First-principles data

rhombohedral ScAl(BO₃)₂ (No. 148) was studied in r2SCAN, where its square root of the c-axis mean-square displacement (MSD) of Sc at 298 K equals 0.061 Å, its rms vibrational amplitude of scandium in a direction perpendicular to c at 298 K equals 0.065 Å, its square root of the c-axis mean-square displacement (MSD) of Al at 298 K equals 0.062 Å, its rms vibrational amplitude of aluminum in a direction perpendicular to c at 298 K equals 0.057 Å, its square root of the c-axis mean-square displacement (MSD) of B at 298 K equals 0.070 Å and its rms vibrational amplitude of boron in a direction perpendicular to c at 298 K equals 0.059 Å.
CsRbCa2Bi2 (P4mm) was studied in r²SCAN+rVV10, where its square root of the c-axis mean-square displacement (MSD) of Cs at 298 K equals 0.154 Å, its rms vibrational amplitude of cesium in a direction perpendicular to c at 298 K equals 0.185 Å, its square root of the c-axis mean-square displacement (MSD) of Rb at 298 K equals 0.173 Å, its rms vibrational amplitude of rubidium in a direction perpendicular to c at 298 K equals 0.211 Å, its square root of the c-axis mean-square displacement (MSD) of Ca at 298 K equals 0.150 Å and its rms vibrational amplitude of calcium in a direction perpendicular to c at 298 K equals 0.121 Å.
Ba2Sb2O5 (P21/c) was studied in r2SCAN, where its rms vibrational amplitude of Ba in the a direction at 298 K equals 0.105 Å, its RMS atomic displacement (Ba, b axis, 298 K) equals 0.093 Å, its square root of the c-axis mean-square displacement (MSD) of Ba at 298 K equals 0.105 Å, its rms vibrational amplitude of Sb in the a direction at 298 K equals 0.088 Å, its RMS atomic displacement (Sb, b axis, 298 K) equals 0.088 Å and its square root of the c-axis mean-square displacement (MSD) of Sb at 298 K equals 0.099 Å.
TaB2 (I41/amd) was studied in r2SCAN, where its square root of the c-axis mean-square displacement (MSD) of Ta at 298 K equals 0.045 Å, its rms vibrational amplitude of tantalum in a direction perpendicular to c at 298 K equals 0.049 Å, its square root of the c-axis mean-square displacement (MSD) of B at 298 K equals 0.056 Å and its rms vibrational amplitude of boron in a direction perpendicular to c at 298 K equals 0.061 Å.
rhombohedral Bi₆WO₁₂ (No. 148) was studied in r²SCAN+rVV10, where its square root of the c-axis mean-square displacement (MSD) of Bi at 298 K equals 0.085 Å, its rms vibrational amplitude of bismuth in a direction perpendicular to c at 298 K equals 0.083 Å, its square root of the c-axis mean-square displacement (MSD) of W at 298 K equals 0.063 Å, its rms vibrational amplitude of tungsten in a direction perpendicular to c at 298 K equals 0.077 Å, its square root of the c-axis mean-square displacement (MSD) of O at 298 K equals 0.101 Å and its rms vibrational amplitude of oxygen in a direction perpendicular to c at 298 K equals 0.113 Å.
tetragonal PtCrSbO₆ (No. 102) was studied in r²SCAN+U, where its square root of the c-axis mean-square displacement (MSD) of O at 298 K equals 0.058 Å and its rms vibrational amplitude of oxygen in a direction perpendicular to c at 298 K equals 0.079 Å.
Within r²SCAN+U, triclinic Y₄MgV₃O₁₂ (No. 2) is found to have an rms vibrational amplitude of V in the a direction at 298 K of 0.058 Å, an RMS atomic displacement (V, b axis, 298 K) of 0.057 Å, a square root of the c-axis mean-square displacement (MSD) of V at 298 K of 0.057 Å, an rms vibrational amplitude of O in the a direction at 298 K of 0.074 Å, an RMS atomic displacement (O, b axis, 298 K) of 0.072 Å and a square root of the c-axis mean-square displacement (MSD) of O at 298 K of 0.077 Å.
Within r²SCAN+rVV10, CdSnSb2 (I-42d) is found to have a square root of the c-axis mean-square displacement (MSD) of Cd at 298 K of 0.152 Å, an rms vibrational amplitude of cadmium in a direction perpendicular to c at 298 K of 0.151 Å, a square root of the c-axis mean-square displacement (MSD) of Sn at 298 K of 0.118 Å, an rms vibrational amplitude of tin in a direction perpendicular to c at 298 K of 0.124 Å, a square root of the c-axis mean-square displacement (MSD) of Sb at 298 K of 0.126 Å and an rms vibrational amplitude of antimony in a direction perpendicular to c at 298 K of 0.125 Å.
Within r2SCAN, Li4Sr3Ge2N6 (C2/m) is found to have an rms vibrational amplitude of Ge in the a direction at 298 K of 0.065 Å, an RMS atomic displacement (Ge, b axis, 298 K) of 0.062 Å, a square root of the c-axis mean-square displacement (MSD) of Ge at 298 K of 0.066 Å, an rms vibrational amplitude of N in the a direction at 298 K of 0.082 Å, an RMS atomic displacement (N, b axis, 298 K) of 0.090 Å and a square root of the c-axis mean-square displacement (MSD) of N at 298 K of 0.081 Å.
Within r²SCAN+rVV10, monoclinic RhSbS₄ (No. 12) is found to have an rms vibrational amplitude of Rh in the a direction at 298 K of 0.081 Å, an RMS atomic displacement (Rh, b axis, 298 K) of 0.060 Å, a square root of the c-axis mean-square displacement (MSD) of Rh at 298 K of 0.061 Å, an rms vibrational amplitude of Sb in the a direction at 298 K of 0.103 Å, an RMS atomic displacement (Sb, b axis, 298 K) of 0.067 Å and a square root of the c-axis mean-square displacement (MSD) of Sb at 298 K of 0.068 Å.
monoclinic Sr₃P₁₄ (No. 14) was studied in r2SCAN, where its rms vibrational amplitude of Sr in the a direction at 298 K equals 0.150 Å, its RMS atomic displacement (Sr, b axis, 298 K) equals 0.140 Å, its square root of the c-axis mean-square displacement (MSD) of Sr at 298 K equals 0.126 Å, its rms vibrational amplitude of P in the a direction at 298 K equals 0.123 Å, its RMS atomic displacement (P, b axis, 298 K) equals 0.123 Å and its square root of the c-axis mean-square displacement (MSD) of P at 298 K equals 0.132 Å.